Computed values

Formula; Symmetry; System; Theory; Remark; Result; experiment
Hf4Ge4H; R3m; -; DFT (r2SCAN); -; average volume per atom 17.9 Å3/atom; -
Al4SnSe7; Pc; antisite aluminum on the tin sublattice (Al_Sn); r²SCAN+rVV10 with HSE06 band edges; -; "number of unpaired spins in charge state +1 0.00; number of unpaired spins in charge state 0 1; number of unpaired spins in charge state -1 0.00"; -
SiB0.63C0.222 glass (ρ = 2.315 g/cm³); -; -; r²SCAN+rVV10; "a learned potential made the glass; this method failed its lab check; its conductivities tend to be low"; "kAF (T = 300 K) 0.809 W/(m·K); thermal diffusivity D at T = 300 K 0.412 mm²/s"; -
indium oxide (In2O3); Pbcn; -; DFT (r2SCAN); -; "wavenumber of the most intense Raman band 171 cm-1; area fraction of the most intense Raman line in per cent 21; scattering efficiency of the strongest Raman-active phonon 31 ×10⁻⁹ per cm per sr; total Raman scattering efficiency 150 ×10⁻⁹ per cm per sr; average high-frequency dielectric constant ε∞ 4.68"; In2O3 (Ia-3): electronic permittivity 4.08 (single crystal)
Sr2Sb2O5; Pnma; -; DFT (r2SCAN); -; "ratio of bulk modulus to shear modulus 1.77; speed of sound (longitudinal) 4.13 km s⁻¹; shear-wave speed cs 2.34 km s⁻¹; average acoustic velocity 2.61 km s⁻¹; TD 294 K; κL,min 0.71 W/(m·K)"; -
Te-Si glass (21 at.% Si, balance Te); -; -; r²SCAN+rVV10; a learned potential made the glass; "constant-volume specific heat (harmonic approximation, 100 K) 0.171 kJ/(kg K); constant-volume specific heat (harmonic approximation, 150 K) 0.195 kJ/(kg K); constant-volume specific heat (harmonic approximation, 200 K) 0.208 kJ/(kg K); constant-volume specific heat (harmonic approximation, 250 K) 0.216 kJ/(kg K); constant-volume specific heat (harmonic approximation, 300 K) 0.221 kJ/(kg K); constant-volume specific heat (harmonic approximation, 400 K) 0.226 kJ/(kg K)"; -
C2H12MoN6O4; P21/m; -; r²SCAN+rVV10; -; "hole effective mass along b 3.4 mₑ; mh* at 9° from [10−1] 4.2 mₑ; hole mass 21° off the bc-plane normal 7.6 mₑ"; -
CrPoBr; P3m1; -; r²SCAN+rVV10; -; total magnetic moment per atom 1.00 μB per atom; -